Calculated properties

triclinic Mn7(PO4)6 (space group #2), temperature: 300 | Boltzmann equation in PET-OMat, on a structure that the potential relaxed and DFT didn't (remark: without scattering by spins) | lattice thermal conductivity κb at 300 K from BTE calculations with an ML potential 0.98 W m⁻¹ K⁻¹ | lattice contribution to the c-axis thermal conductivity at 300 K from Boltzmann transport theory with a machine learning potential (MLP) 0.89 W m⁻¹ K⁻¹